At the DFT-r2SCAN level, hexagonal Sn2Pt2La in P63/mmc shows a volume of the unit cell of 241.4 Å³ and a number of atoms in the cell of 10.
At the DFT-r2SCAN level, cubic Ti2CN in Fd-3m shows a volume of the unit cell (Z = 16) of 627.2 Å³.
At the SevenNet-0 (machine-learned potential) level, MgZnO2 in P-4m2 shows a volume of the unit cell of 49.52 Å³ and a number of formula units Z of 1.
According to PET-OMat-S (machine-learned potential), orthorhombic InAl2N3 in Immm has a volume of the unit cell of 120.6 Å³ and a number of formula units Z of 2.
According to B3LYP, Ca3TbAlTi3O12 in R3 has a volume of the unit cell (hexagonal axes) of 731.4 Å³ and a number of formula units Z of 3.
According to DFT (LDA), beta-O in R-3m has a volume of the unit cell (hexagonal axes) of 84.06 Å³, a number of atoms in the cell of 6 and a volume per atom of 14.01 Å³.
According to DFT-HSE06, tetragonal FeLaSrO4 in I4mm has a volume of the unit cell (Z = 2) of 188.7 Å³.
At the DFT-PBE level, GaTa2C MAX phase in P63/mmc shows a volume of the unit cell (8 atoms) of 115.5 Å³.
At the r²SCAN+rVV10 level, orthorhombic TiLaO3 in Pnma shows a volume of the unit cell of 246.2 Å³ and a number of formula units Z of 4.
At the DFT-PBEsol level, TaHfWMo in F-43m shows a volume of the unit cell of 272.3 Å³, a number of formula units Z of 4 and a volume per atom of 17.02 Å³.
According to DFT-r2SCAN, rock-salt GeS in Fm-3m has a volume of the unit cell of 157.0 Å³ and a number of atoms in the cell of 8.
According to DFT-r2SCAN, Hf3Ir2CuAl3 in P-62m has a volume of the unit cell of 150.0 Å³, a number of formula units Z of 1 and a volume per atom of 16.66 Å³.
At the DFT-r2SCAN level, trigonal AlLiO2 in P3121 shows a volume of the unit cell of 118.8 Å³ and a number of atoms in the cell of 12.
According to DFT-r2SCAN, rhombohedral Sn2Pt7Sr3 in R-3m has a volume of the unit cell (hexagonal axes) of 741.2 Å³ and a number of atoms in the cell of 36.
According to DFT-r2SCAN, tetragonal CdPd9Ni2Te2 in P4/mmm has a volume of the unit cell of 233.4 Å³ and a number of atoms in the cell of 14.
At the r²SCAN+rVV10 level, triclinic Zr4Hf2SiBr12 in P-1 shows a volume of the unit cell of 512.4 Å³ and a number of atoms in the cell of 19.
At the DFT-PBEsol level, tetragonal Co5FeGe2 in I4/mmm shows a volume of the unit cell of 178.7 Å³, a number of formula units Z of 2 and a volume per atom of 11.17 Å³.
At the rev-vdW-DF2 level, rhombohedral Sn2LiAs2 in R-3m shows a volume of the unit cell (hexagonal axes, 15 atoms) of 367.2 Å³.
According to rev-vdW-DF2, orthorhombic Sc2Se3 in Pnma has a volume of the unit cell (Z = 4) of 423.3 Å³.
At the DFT-r2SCAN level, trigonal Zr6CO2 in P-31m shows a volume of the unit cell of 146.2 Å³ and a number of atoms in the cell of 9.
According to DFT-PBEsol, monoclinic PbSbO2F in P21/m has a volume of the unit cell of 180.8 Å³, a number of atoms in the cell of 10 and a volume per atom of 18.08 Å³.
At the PBE+D4 level, rhombohedral In2TeSe in R3m shows a volume of the unit cell (hexagonal axes) of 383.7 Å³ and a number of formula units Z of 3.
At the OFR2 level, monoclinic ZnBa2O2Br2 in C2/m shows a volume of the unit cell of 336.7 Å³ and a number of atoms in the cell of 14.
According to DFT-PBEsol, monoclinic Zn3Cd2S5 in C2 has a volume of the unit cell of 424.4 Å³ and a number of atoms in the cell of 20.